DFT results

According to PBEsol, eta-Nb₃Ni₂Si has a unit cell volume of 1362 Å³ and a number of atoms in the cell of 96.
At the r²SCAN+rVV10 level, NiCoMoS₄ (space group R3m, no. 160) shows a unit cell volume (hexagonal axes) of 1299 Å³ and a number of formula units Z of 12.
According to r2SCAN, Ru₂NiSn (space group P4/mmm, no. 123) has a unit cell volume of 57.14 Å³ and a number of atoms in the cell of 4.
At the r2SCAN level, ordered Rb₀.₆Na₀.₄YO₂ (space group P-1, no. 2) shows a unit cell volume of 325.2 Å³ and a number of atoms in the cell of 20.
At the HSE06 level, TaTiMo₂P₄ (space group Amm2, no. 38) shows a unit cell volume (16 atoms) of 234.6 Å³.
According to r2SCAN, Zr₂AgZn (space group P4/mmm, no. 123) has a unit cell volume of 76.29 Å³ and a number of atoms in the cell of 4.
According to r²SCAN+rVV10, Cu₂Mo₂Te₅ (space group P2₁/m, no. 11) has a unit cell volume (Z = 2) of 418.3 Å³.
At the r2SCAN level, YReB2 (space group Pnma) shows a unit cell volume of 202.1 Å³ and a number of atoms in the cell of 16.
According to PBEsol, InAl2P3 (space group I-4m2) has a unit cell volume (Z = 2) of 263.7 Å³.
According to r²SCAN+D4, CuTe (space group P-3m1) has a unit cell volume of 94.36 Å³ and a number of formula units Z of 2.
At the r2SCAN level, BaMn2As2 (space group I4/mmm) shows a unit cell volume (10 atoms) of 233.7 Å³ and a volume per atom of 23.37 Å³.
At the SevenNet-0 (machine-learned potential) level, ilmenite-type lithium tantalate shows a unit cell volume (hexagonal axes) of 346.2 Å³ and a number of atoms in the cell of 30.
At the r2SCAN level, GeP (space group P42/m) shows a unit cell volume of 185.3 Å³, a number of formula units Z of 4 and a volume per atom of 23.16 Å³.
According to mBEEF, Bi (space group I4/mmm) (remark: doubtful: it relaxed to a cell whose proportions differ from the given one's by over 8%) has a unit cell volume of 60.99 Å³ and a number of atoms in the cell of 2.
At the PBEsol level, CoPd₇Pt (space group Imm2, no. 44) shows a unit cell volume (Z = 2) of 256.0 Å³.
At the r2SCAN level, 2H-barium manganite (space group P6₃/mmc, no. 194) shows a unit cell volume (10 atoms) of 137.3 Å³ and a volume per atom of 13.73 Å³.